Computed values

## monoclinic LaTaO4
r²SCAN+rVV10 results
unit-cell volume (24 atoms): 324.5 Å³